Calculated properties

PBE+D3(BJ) run on Zn4CuMgO6 (space group P3m1, No. 156) (remark: another spin order may be lower) finished: total spin moment per formula unit = 0.52 μB
r2SCAN meta-GGA run on Zn4Si (space group P-3m1, No. 164) finished: magnetic moment = 0.00 μB per formula unit
r2SCAN meta-GGA run on Cr6CaSr2O12 (space group P-6, No. 174) (remark: another spin order may be lower) finished: total magnetic moment = 18.00 μB per formula unit
r2SCAN+rVV10 run on Sc4KTe6 (space group Cmcm, No. 63) finished: total spin moment = 0.00 μB/formula unit
r2SCAN meta-GGA run on PbRbF3 (space group P6_3, No. 173) finished: total spin moment = 0.00 μB per formula unit
BLYP+SOC run on Co6Ti4ScLu (space group I4/mmm, No. 139) (remark: another spin order may be lower) finished: total spin moment = 3.81 μB/formula unit
r2SCAN+rVV10 run on Li2TeCl6 (space group P321) finished: total spin moment = 0.00 μB per formula unit
r2SCAN meta-GGA run on Sn3LaLiTe5 (space group R3m, No. 160) finished: magnetic moment per formula unit = 0.00 μB
DFT-LDA run on CoAl2 (space group P-3m1, No. 164) finished: net magnetic moment = 0.28 μB/formula unit
r2SCAN meta-GGA run on Lu2MoO6 (space group C2/c) finished: net magnetic moment = 0.00 μB/formula unit
r2SCAN meta-GGA run on PbTl2O4 (space group Pnma, No. 62) finished: total magnetic moment = 0.00 μB/formula unit
HSE06 hybrid DFT run on Heusler InPd2Er (remark: other calculations of this phase find no net moment) finished: total spin moment = 3.14 μB per formula unit
r2SCAN+rVV10 run on Ti2Zr2LaBa3N8 (space group Cm, No. 8) finished: net magnetic moment = 0.00 μB per formula unit
r2SCAN meta-GGA run on Ir9FeZr2 (space group P4/mmm, No. 123) finished: magnetic moment = 3.06 μB per formula unit
r2SCAN meta-GGA run on Ga3Co3Ge (space group R-3m, No. 166) finished: total spin moment = 1.67 μB per formula unit
HSEsol run on Zn30OTe24S5 (space group C2, No. 5) finished: total magnetization = 0.00 μB per formula unit
r2SCAN+rVV10 run on Ni5PbGeBi (space group I4mm, No. 107) finished: magnetic moment = 0.28 μB per formula unit
r2SCAN+rVV10 run on Hf3Te (space group I-4, No. 82) finished: total spin moment = 0.00 μB per formula unit
DFT (PBEsol) run on FeCo (space group Pm-3m) finished: total magnetic moment per formula unit = 4.42 μB
r2SCAN meta-GGA run on LuRuSi (space group Pnma) finished: total magnetic moment = 0.00 μB/formula unit
r2SCAN+rVV10 run on IrVSi (space group F-43m, No. 216) finished: total magnetization = 0.00 μB per formula unit
optPBE-vdW run on PtCo (space group Amm2, No. 38) (remark: another spin order may be lower) finished: magnetic moment = 2.24 μB per formula unit
AM05 run on SrRuO3 (space group I4/mcm) finished: total spin moment = 1.67 μB per formula unit
r2SCAN meta-GGA run on Ta2CCl2 (space group P-3m1) finished: net magnetic moment per f.u. = 0.00 μB
r2SCAN meta-GGA run on Sr2NbRuO6 (space group I4/m) finished: total magnetization = 1.00 μB per formula unit
r2SCAN+rVV10 run on ArNiF4 (space group P21/c) finished: net moment per formula unit = 1.0 μB
r2SCAN+rVV10 run on InYS2 (space group R-3m, No. 166) finished: net magnetic moment = 0.00 μB per formula unit
r2SCAN meta-GGA run on C15b Laves phase Ni4MgCa finished: net moment = 1.3 μB/formula unit
DFT (PBE) run on NbMnPb (space group P-62m) (remark: another spin order may be lower) finished: total spin moment per formula unit = 2.98 μB
r2SCAN+rVV10 run on NbMn2S6 (space group R-3, No. 148) (remark: the magnetic order is undecided) finished: total magnetic moment = 5.00 μB per formula unit
r2SCAN+U+rVV10 run on NiFeO5P (space group Pnma, No. 62) finished: net magnetic moment = 0.00 μB/formula unit
DFT (PBEsol) run on cubic perovskite CoLaO3 (remark: doubtful; other calculations of this phase find no net moment) finished: magnetic moment = 1.64 μB/formula unit